Calculated properties

rhombohedral InGeTe<sub>3</sub> in R-3, hole-type charge carriers
functional: HSE06+SOC
maximum PF/τ at 300 K: 11 ×10¹⁰ W/(m K² s)
maximum PF/τ at 600 K: 26 ×10¹⁰ W/(m K² s)
maximum PF/τ at 900 K: 34 ×10¹⁰ W/(m K² s)

PbZrO3 in Amm2, electrons
functional: HSE06+SOC
maximum PF/τ at 300 K: 5.3 ×10¹⁰ W/(m K² s)
maximum PF/τ at 600 K: 14 ×10¹⁰ W/(m K² s)
maximum PF/τ at 900 K: 25 ×10¹⁰ W/(m K² s)

Cu2MgTiSe4 in I-42m, electrons
functional: r2SCAN+SOC
remark: The undoped crystal's own electrons and holes change the coefficient by 10 μV/K or more up to 10¹⁹ per cm³ at 900 K, and the second set's often at heavier doping and lower temperature too. Those values hang on the gap, and on giving electrons and holes the same relaxation time. r2SCAN usually makes a gap too narrow. HSE06 gives these bands a gap of 1.71 eV
maximum PF/τ at 300 K: 7.6 ×10¹⁰ W/(m K² s)
maximum PF/τ at 600 K: 20 ×10¹⁰ W/(m K² s)
maximum PF/τ at 900 K: 28 ×10¹⁰ W/(m K² s)

orthorhombic SrLiAs in Pnma, hole-type charge carriers
functional: r2SCAN+SOC
max. power factor/τ (Seebeck magnitude ≥ 100 μV/K, T = 300 K): 4.3 ×10¹⁰ W/(m K² s)
max. power factor/τ (Seebeck magnitude ≥ 100 μV/K, T = 600 K): 14 ×10¹⁰ W/(m K² s)